| Formula | Symmetry | System | Functional | Result |
|---|---|---|---|---|
| YAu2In3 intermetallic | Pmc21 | - | r2SCAN | mean Bader basin volume (Y) 16.4 Å³; mean Bader basin volume (Au) 27.2 Å³; mean Bader basin volume (In) 21.6 Å³ |
| Ti2SnN (titanium tin nitride) | R-3m | - | HISS | volume 14.4 Å³ per atom |
| Ni4Co2AuIn3 | Pm | - | r2SCAN | density of states within about 0.4 eV of the Fermi level 0.654 states/eV per atom; spin polarisation near the Fermi level -31.08 %; largest spin moment on one atom 2.128 μB; energy of mixing from Ni4Au3In3 and Ni4Co3In3 in the P2/m structure -10.04 meV/atom |
| Co2Mn0.25V0.75Al | Fm-3m | random solid solution | r2SCAN | mean nearest neighbour distances (Co–Mn) 2.51 Å; mean nearest neighbour distances (Co–V) 2.46 Å |
| Sc3Zr3MnAs2 (scandium zirconium manganese arsenide) | P31m | - | MVS | density of states within about 0.4 eV of the Fermi level 1.010 states/eV per atom |
| ScNiAl2 intermetallic | Cmcm | - | r2SCAN | volume 15.8 Å³ per atom |
| Sr2Pd4ZnSi3 (strontium palladium zinc silicide) | P-4m2 | - | r2SCAN | bulk modulus 102 GPa |
| MgBeSe2 (magnesium beryllium selenide) | I-42d | H(i) | HSE06 | transition level above valence band (+1/-1) 1.73 eV; transition level below conduction band (+1/-1) 1.92 eV |